Task: estimate the MEAM (force field) result for C2Si3 in Imma (remark: doubtful: it relaxed to a cell whose proportions differ from the given one's by over 8%).
Answer: cell volume V (20 atoms) 253.3 Å³ and volume per atom 12.67 Å³

Q: What does PET-MAD-S 1.6 (machine-learned potential) give for Ta2TiMo5 in I4/mmm?
A: The cell volume V (16 atoms) is 260.5 Å³ and the volume per atom is 16.28 Å³.

Q: What does PET-OMat-S (machine-learned potential) give for MoTi2C2Si in P-6m2?
A: The cell volume V (Z = 2) is 143.6 Å³ and the volume per atom is 11.97 Å³.

Task: estimate the r2SCAN+rVV10 result for AlZn<sub>3</sub>As<sub>3</sub> in C2/m.
Answer: cell volume V 2341 Å³, number of formula units Z 16 and volume per atom 20.90 Å³

Q: What does GGA-PBEsol give for Tl<sub>6</sub>Co<sub>5</sub>Mn in Cmmm?
A: The cell volume V is 389.0 Å³ and the number of formula units Z is 2.

Task: estimate the SevenNet-0 (machine-learned potential) result for Ni4GeSi3 in R3.
Answer: cell volume V (hexagonal axes) 283.4 Å³ and number of formula units Z 3

Task: estimate the vdW-DF-cx result for NbTaS<sub>5</sub> in Cmcm.
Answer: cell volume V 938.4 Å³ and number of formula units Z 4

Q: What does r²SCAN give for MnTi<sub>3</sub>B<sub>4</sub> in Pmmm?
A: The cell volume V is 77.84 Å³ and the number of atoms in the cell is 8.

Task: estimate the GGA-PBEsol result for Au<sub>2</sub>KSi<sub>2</sub> in I4/mmm.
Answer: cell volume V 197.1 Å³ and number of atoms in the cell 10

Task: estimate the LDA result for Sc<sub>2</sub>CuLiSe<sub>4</sub> in I-42m.
Answer: cell volume V 377.6 Å³ and number of atoms in the cell 16

Q: What does r²SCAN give for Mg<sub>2</sub>C in Fm-3m?
A: The cell volume V (Z = 4) is 158.8 Å³.

Task: estimate the GFN1-xTB (tight binding) result for Sn<sub>3</sub>Ge<sub>4</sub>Si<sub>3</sub> in Cm.
Answer: cell volume V 512.4 Å³, number of formula units Z 2 and volume per atom 25.62 Å³

Q: What does CAM-B3LYP give for NbCrSr<sub>2</sub>O<sub>6</sub> in C2/m (remark: not the ground state)?
A: The cell volume V is 244.9 Å³, the number of atoms in the cell is 20 and the volume per atom is 12.24 Å³.

Q: What does r²SCAN give for B<sub>6</sub>O in R-3m?
A: The cell volume V (hexagonal axes) is 307.0 Å³, the number of formula units Z is 6 and the volume per atom is 7.310 Å³.

Q: What does SevenNet-0 (machine-learned potential) give for Hg<sub>3</sub>SnSe<sub>4</sub> in Pmn2<sub>1</sub>?
A: The cell volume V is 518.3 Å³ and the number of atoms in the cell is 16.

Q: What does r²SCAN give for HfFeMnN<sub>3</sub> in P2<sub>1</sub>/m?
A: The cell volume V (Z = 4) is 288.7 Å³ and the volume per atom is 12.03 Å³.

Q: What does LDA give for SnTe2 in Fd-3m?
A: The cell volume V (Z = 16) is 1419 Å³.

Q: What does HSE12 give for Sc<sub>3</sub>Na<sub>2</sub>RbTe<sub>6</sub> in Cm?
A: The cell volume V (24 atoms) is 749.8 Å³.

Task: estimate the PET-OMat-S (machine-learned potential) result for Al<sub>4</sub>NPSbAs in I-4.
Answer: cell volume V 317.6 Å³ and number of formula units Z 2

Task: estimate the SevenNet-0 (machine-learned potential) result for YSc2In3S6 in C2/m.
Answer: cell volume V 577.7 Å³ and number of atoms in the cell 24

Q: What does MACE-MPA-0 (machine-learned potential) give for SnC<sub>7</sub> in P-43m?
A: The cell volume V (Z = 1) is 61.49 Å³ and the volume per atom is 7.686 Å³.

Q: What does r2SCAN+rVV10 give for RbKBe2V2O8 in P-3m1?
A: The cell volume V is 198.1 Å³ and the number of atoms in the cell is 14.

Q: What does r²SCAN give for Pd<sub>4</sub>CsSiP<sub>2</sub> in P4/mmm?
A: The cell volume V is 162.7 Å³ and the number of atoms in the cell is 8.

Q: What does GGA-PBEsol give for Cr<sub>2</sub>CaO<sub>4</sub> in Imma?
A: The cell volume V is 303.6 Å³ and the number of formula units Z is 4.

Task: estimate the r²SCAN result for dimorphite (As<sub>4</sub>S<sub>3</sub>) in Pnma.
Answer: cell volume V (28 atoms) 817.3 Å³ and volume per atom 29.19 Å³

Q: What does HSE give for AlV in Cmmm?
A: The cell volume V is 55.75 Å³ and the number of atoms in the cell is 4.

Q: What does EAM (force field) give for TaMo in R-3m?
A: The cell volume V (hexagonal axes) is 399.8 Å³ and the number of formula units Z is 12.

Task: estimate the MACE-MPA-0 (machine-learned potential) result for BiFeCaSrO<sub>6</sub> in F-43m.
Answer: cell volume V (40 atoms) 546.9 Å³

Task: estimate the r²SCAN result for HgZnSe<sub>2</sub> in P-4m2.
Answer: cell volume V (4 atoms) 103.9 Å³

Q: What does r²SCAN give for β1-Mg<sub>3</sub>Nd?
A: The cell volume V is 404.5 Å³ and the number of atoms in the cell is 16.

Q: What does GGA-PBEsol give for Al<sub>2</sub>GaP<sub>3</sub> in Cmc2<sub>1</sub>?
A: The cell volume V is 488.4 Å³ and the number of formula units Z is 4.

Task: estimate the LDA result for BiGa<sub>2</sub>Cs<sub>2</sub>AsO in Cm.
Answer: cell volume V (14 atoms) 384.2 Å³